Calculated properties

Crystal, Space group, System, Functional, Remark, ΔH_f (E_F = E_VBM + E_g/2) [eV]
CaAgSbTe3, P21/m, "Sb on Ca's site, in the growth that favours it most", r²SCAN+rVV10 with HSE06 band edges, -, 0.33
wurtzstannite Cu₂HgGeS₄, -, "Li_Hg, in the growth that favours it most", r²SCAN with HSE06 band edges, -, 0.19
AgZn3GaS5, P1, "Pm on Ag's site, site 1a at 0 0 0, in the growth that favours it most", r²SCAN with HSE06 band edges, further charges may be stable, 2.04
BaAu₂O₄, I4₁/a, "N_O, in equilibrium with the phases into which the crystal would decompose", r²SCAN with HSE06 band edges, -, 3.49
arsenopyrite-type rhodium diphosphide, -, "C_P, site 4e at 0.17 0.12 0.81, in the growth that favours it most", r²SCAN with HSE06 band edges, -, 2.94
zinc diselenite, Pbcn, "F_O, site 4c at 0 0.43 0.25, in equilibrium with the phases into which the crystal would decompose", r²SCAN with HSE06 band edges, -, 1.27
ZnBe₃Te₄, P4̄3m, "Al_Be, in the growth that favours it most", r²SCAN with HSE06 band edges, -, 0.61
2H-MoS2, P63/mmc, "Sn on Mo's site, in the growth that favours it most", r²SCAN+rVV10 with HSE06 band edges, -, 3.56
tetragonal lead(II) titanate, P4mm, "Oᵢ, in the growth that favours it most", r²SCAN with HSE06 band edges, further charges may be stable, 1.85
AsP, C2/m, "Si_P, in the growth that favours it most", r²SCAN+rVV10 with HSE06 band edges, further charges may be stable, 0.80
Ca5Ge3O11, P-1, "Ca vacancy, site 2i at 0.0 0.03 0.24, in the growth that favours it most", r²SCAN with HSE06 band edges, -, 1.88
scheelite-type rubidium metaperiodate, -, "V_O, in equilibrium with the phases into which the crystal would decompose", r²SCAN with HSE06 band edges, further charges may be stable, 0.03
pectolite (NaCa₂Si₃O₈(OH)), -, "Oᵢ, in the growth that favours it most", r²SCAN with HSE06 band edges, -, 2.47
C3A, I4/mmm, "Al_Ca, site 2a at 0 0 0, in the growth that favours it most", r²SCAN with HSE06 band edges, -, 0.60
bismuth oxyselenide, C2/c, "Hᵢ, in the growth that favours it most", r²SCAN+rVV10 with HSE06 band edges, -, 0.27
Cu2CdSiTeSe3, Cm, "F on Se's site, site 4b at 0.36 0.28 0.22, in the growth that favours it most", r²SCAN with HSE06 band edges, -, 1.49
BaSr₂As₂, P3̄m1, "Ho_Sr, in the growth that favours it most", r²SCAN+rVV10 with HSE06 band edges, -, 0.28
BiSiTe₃, R3̄, "N_Te, in the growth that favours it most", r²SCAN+rVV10 with HSE06 band edges, -, 3.13
barium trimolybdate, P2₁/c, "Ta_Mo, site 4e at 0.33 0.65 0.63, in the growth that favours it most", r²SCAN with HSE06 band edges, further charges may be stable, 1.68
hexagonal delafossite copper scandium oxide, -, "V_O, in the growth that favours it most", r²SCAN with HSE06 band edges, further charges may be stable, 4.04
ordered Mg₀.₂₅Zn₀.₇₅Se, I4̄2m, "Hᵢ, in the growth that favours it most", r²SCAN with HSE06 band edges, -, 1.95
α-aluminum(III) oxide, R3̄c, "Cuᵢ, in the growth that favours it most", r²SCAN with HSE06 band edges, -, 5.90
ordered Bi₂Se₁.₅S₁.₅, Pmc2₁, "Pb_Bi, site 2a at 0 0.09 0, in the growth that favours it most", r²SCAN+rVV10 with HSE06 band edges, -, 0.14
anti-bixbyite trimagnesium dinitride, -, "Nᵢ, in the growth that favours it most", r²SCAN with HSE06 band edges, further charges may be stable, 3.00
HgCd₂S₃, Cc, "Hᵢ, in the growth that favours it most", r²SCAN+rVV10 with HSE06 band edges, -, 1.06
Ga₂Si₂O₇, P2₁/c, "Oᵢ, in the growth that favours it most", r²SCAN with HSE06 band edges, further charges may be stable, 3.29
ScGeSbO₆, P4₂nm, "Ge_Sb, in the growth that favours it most", r²SCAN with HSE06 band edges, further charges may be stable, 1.08
CaCu₂S₂, P3̄m1, "F_S, in the growth that favours it most", r²SCAN with HSE06 band edges, -, 1.88
silicon(IV) selenide, I4̄2d, "P_Si, in the growth that favours it most", r²SCAN+rVV10 with HSE06 band edges, further charges may be stable, 0.85
sinoite (disilicon dinitride oxide), -, "Hf_Si, in the growth that favours it most", r²SCAN with HSE06 band edges, -, 2.20
wurtzite-derived Zn₃WN₄, -, "V_Zn, site 2a at 0 0.17 0, in equilibrium with the phases into which the crystal would decompose", r²SCAN with HSE06 band edges, further charges may be stable, 2.89
strontium titanium trioxide, R3̄c, "Oᵢ, in the growth that favours it most", r²SCAN with HSE06 band edges, "further charges may be stable; By its imaginary polar vibration the perfect crystal would distort at 0 K, and these numbers are for the undistorted form", 2.81